Calculated properties

According to DFT-r2SCAN, tetragonal RbGa3 [#119] has an elastic constant C11 of 89.2 GPa, an elastic constant C12 of 6.5 GPa, an elastic constant C13 of 14.5 GPa, an elastic constant C33 of 91.7 GPa, an elastic constant C44 of 29.4 GPa and an elastic constant C66 of 14.7 GPa.
According to DFT-r2SCAN, orthorhombic Mn2Pd6Au [#69] has an elastic constant C44 of 88.6 GPa, an elastic constant C55 of 68.7 GPa and an elastic constant C66 of 86.0 GPa.
At the DFT-r2SCAN level, Ba2Ga2Al [C2/m] shows an elastic constant C11 of 55.0 GPa, an elastic constant C12 of 27.7 GPa, an elastic constant C13 of 11.2 GPa, an elastic constant C22 of 48.7 GPa, an elastic constant C23 of 10.9 GPa and an elastic constant C33 of 77.5 GPa.
At the DFT-r2SCAN level, orthorhombic Ti2VGa3 [#71] shows an elastic constant C44 of 59.4 GPa, an elastic constant C55 of 29.9 GPa and an elastic constant C66 of 143 GPa.
According to r²SCAN+rVV10, monoclinic C8H2O4Cl4 [#14] has an elastic constant C11 of 13.4 GPa, an elastic constant C12 of 9.0 GPa, an elastic constant C13 of 9.6 GPa, an elastic constant C22 of 26.4 GPa, an elastic constant C23 of 11.4 GPa and an elastic constant C33 of 30.8 GPa.
At the DFT-r2SCAN level, tetragonal SrAgAu2In [#119] shows an elastic constant C11 of 78.7 GPa, an elastic constant C12 of 59.0 GPa, an elastic constant C13 of 63.7 GPa, an elastic constant C33 of 114 GPa, an elastic constant C44 of 22.0 GPa and an elastic constant C66 of 20.1 GPa.
At the DFT-r2SCAN level, orthorhombic La8Nb7O22 [#37] shows an elastic constant C11 of 344 GPa, an elastic constant C12 of 76.8 GPa, an elastic constant C13 of 97.7 GPa, an elastic constant C22 of 327 GPa, an elastic constant C23 of 123 GPa and an elastic constant C33 of 335 GPa.
According to r²SCAN+U, orthorhombic NaFe3O5 [#58] has an elastic constant C44 of 55.3 GPa, an elastic constant C55 of 60.7 GPa and an elastic constant C66 of 72.6 GPa.
According to r²SCAN+rVV10, L-SbOF [Pnma] has an elastic constant C11 of 57.8 GPa, an elastic constant C12 of 19.2 GPa, an elastic constant C13 of 18.8 GPa, an elastic constant C22 of 152 GPa, an elastic constant C23 of 9.5 GPa and an elastic constant C33 of 38.4 GPa.
According to r²SCAN+rVV10, monoclinic ordered Ba2AuAs0.5P0.5 [#10] has an elastic constant C46 of 8.5 GPa.
At the DFT-r2SCAN level, Mg2PdSn [P4/mmm] shows an elastic constant C11 of 92.2 GPa, an elastic constant C12 of 59.0 GPa, an elastic constant C13 of 57.9 GPa, an elastic constant C33 of 67.1 GPa, an elastic constant C44 of 20.9 GPa and an elastic constant C66 of 25.0 GPa.
At the DFT-r2SCAN level, rhombohedral Sr3Pt7Si2 [#166] shows an elastic constant C11 of 202 GPa, an elastic constant C12 of 77.1 GPa, an elastic constant C13 of 90.6 GPa, an elastic constant C33 of 226 GPa, an elastic constant C44 of 48.7 GPa and an elastic constant C14 of 11.5 GPa.
According to DFT-r2SCAN, tetragonal LaSeS [#139] has an elastic constant C11 of 136 GPa, an elastic constant C12 of 52.7 GPa, an elastic constant C13 of 43.6 GPa, an elastic constant C33 of 146 GPa, an elastic constant C44 of 38.2 GPa and an elastic constant C66 of 27.1 GPa.
At the DFT-r2SCAN level, tetragonal WNi5Zn4 [#123] shows an elastic constant C11 of 314 GPa, an elastic constant C12 of 105 GPa, an elastic constant C13 of 160 GPa, an elastic constant C33 of 224 GPa, an elastic constant C44 of 131 GPa and an elastic constant C66 of 67.3 GPa.
At the DFT-r2SCAN level, Ti4VFe5 [P4/mmm] shows an elastic constant C11 of 190 GPa, an elastic constant C12 of 17.5 GPa, an elastic constant C13 of 42.6 GPa, an elastic constant C33 of 220 GPa, an elastic constant C44 of 65.8 GPa and an elastic constant C66 of 68.0 GPa.
According to DFT-r2SCAN, cubic MnCu4Sn [#216] has an elastic constant C11 of 199 GPa, an elastic constant C12 of 90.1 GPa and an elastic constant C44 of 69.6 GPa.
At the DFT-r2SCAN level, Ni7Rh3 [C2/m] shows an elastic constant C46 of 1.0 GPa.
According to DFT-r2SCAN, cubic VWMoCr [#216] has an elastic constant C11 of 378 GPa, an elastic constant C12 of 90.2 GPa and an elastic constant C44 of 80.8 GPa.
At the r²SCAN+U level, maricite-type NaMnPO4 shows an elastic constant C11 of 173 GPa, an elastic constant C12 of 58.7 GPa, an elastic constant C13 of 71.4 GPa, an elastic constant C22 of 156 GPa, an elastic constant C23 of 51.6 GPa and an elastic constant C33 of 155 GPa.
At the DFT-r2SCAN level, monoclinic Pt2ZnSi2 [#12] shows an elastic constant C11 of 250 GPa, an elastic constant C12 of 93.6 GPa, an elastic constant C13 of 101 GPa, an elastic constant C22 of 356 GPa, an elastic constant C23 of 115 GPa and an elastic constant C33 of 235 GPa.
According to DFT-r2SCAN, triclinic Ca13Ir2 [#2] has an elastic constant C45 of 0.8 GPa, an elastic constant C46 of -1.1 GPa and an elastic constant C56 of 1.0 GPa.
According to DFT-r2SCAN, double perovskite Sr2ZnUO6 has an elastic constant C44 of 62.6 GPa, an elastic constant C55 of 52.7 GPa, an elastic constant C66 of 34.9 GPa, an elastic constant C15 of 2.0 GPa, an elastic constant C25 of 3.9 GPa and an elastic constant C35 of -4.9 GPa.
According to DFT-r2SCAN, tetragonal ScIr4ZnGa2 [#123] has an elastic constant C11 of 370 GPa, an elastic constant C12 of 139 GPa, an elastic constant C13 of 171 GPa, an elastic constant C33 of 342 GPa, an elastic constant C44 of 112 GPa and an elastic constant C66 of 94.7 GPa.
At the DFT-r2SCAN level, orthorhombic Ti3ZnN [#63] shows an elastic constant C11 of 331 GPa, an elastic constant C12 of 101 GPa, an elastic constant C13 of 88.9 GPa, an elastic constant C22 of 244 GPa, an elastic constant C23 of 89.1 GPa and an elastic constant C33 of 320 GPa.